DFT results

Compound & Space group & Case & Method & Calculated E$_{g}$^dir [eV] \\
\hline
HfPbGe$_{2}$O$_{8}$ & Pmmm & keeping the HfSnGe$_{2}$O$_{8}$ lattice & evGW0@r2SCAN & 2.514 \\